formula, functional, remark, result
film of LiF(100) on CaO(100), r²SCAN+rVV10, -, work of separation (WoS) 0.438 J/m2; shortest interatomic distance across the interface 1.96 Å; interfacial dipole energy -0.269 eV
"film of Al(111) on ScAlN₂(110) [wurtzite (10-10)], fit 3", r²SCAN+rVV10, this method failed a lab check: work of separation, work of separation (WoS) 1.84 J/m2